DFT results

- rhombohedral K3Bi3PuS8 in R-3m: HSE06 computed lowest direct bandgap 1.87 eV
- K2NaInF6 in Fm-3m: HSE06 computed lowest direct bandgap 7.75 eV, bandgap calculated with spin–orbit coupling (SOC) 7.72 eV
- trigonal Cs3TlTe2O8 in P-3m1: HSE06 computed lowest direct bandgap 4.38 eV, bandgap calculated with spin–orbit coupling (SOC) 3.85 eV, computed SOC-corrected minimum direct gap 4.34 eV
- monoclinic C7H9N3O in P2_1/c: HSE06 computed lowest direct bandgap 3.88 eV, bandgap calculated with spin–orbit coupling (SOC) 3.70 eV
- triclinic Cs2Se2O7 in P1: r²SCAN computed lowest direct bandgap 4.16 eV
- tetragonal K5CoO2Se in P4/mmm: HSE06 computed lowest direct bandgap 2.31 eV
- Na2NiF5 in C2/c: HSE06 computed lowest direct bandgap 3.77 eV
- PbSe in P63mc: HSE06 computed lowest direct bandgap 0.75 eV, bandgap calculated with spin–orbit coupling (SOC) 0.11 eV, computed SOC-corrected minimum direct gap 0.17 eV; vs measured: PbSe (rocksalt, Fm-3m): smallest direct gap 0.29 eV (300 K), band gap 0.26 eV (direct)